Ti2Co4NiIr (P4/mmm), on the lattice of Ti2Co4IrPt; optB86b-vdW; net spin moment 0.15 μB per atom
V4CrCo3 (P4/mmm), -2% biaxial strain in the (001) plane; DFT (PBEsol); net spin moment 0.55 μB per atom
tetragonal WCo3Ni4 (I4/mmm, #139); OFR2; net spin moment 0.61 μB per atom
tetragonal K2AlHF4 (P4/mmm, #123); HSE06 hybrid DFT; net spin moment 0.00 μB per atom
orthorhombic Gd3YV4O16 (C222, #21); r2SCAN+U (remark: the magnetic order is undecided); net spin moment 0.29 μB per atom
FePdPtCu (I-4m2); r2SCAN meta-GGA; net spin moment 1.00 μB per atom
monoclinic Nb2VSe4 (C2/m, #12), (010) facet, 3.4 Å film; r2SCAN meta-GGA (remark: not the ground state); net spin moment 0.43 μB per atom
tetragonal LiTlNiF6 (P42nm, #102); r2SCAN+U; net spin moment 0.00 μB per atom
orthorhombic SrMg2Pt (Cmcm, #63); r2SCAN meta-GGA; net spin moment 0.00 μB per atom
cubic Sr(NO3)2 (Pa-3, #205); HSE06 hybrid DFT; net spin moment 0.00 μB per atom
monoclinic Rb2Rh2NpS6 (C2/m, #12); r2SCAN meta-GGA; net spin moment 0.00 μB per atom
Mg7Mn4AlH24 (P-42m); r2SCAN meta-GGA; net spin moment 0.00 μB per atom